r2SCAN gives SrLaScO4 (Cmc2_1) a maximum clamped-ion Pockels coefficient of 0.34 pm/V.
r2SCAN and r2SCAN+rVV10 predicts that strontium hexafluoroaurate (P-4m2) has a maximum clamped-ion Pockels coefficient of 0.35 pm/V.
r2SCAN gives YVO2(SeO3)2 (Aem2) a maximum clamped-ion Pockels coefficient of 3.47 pm/V.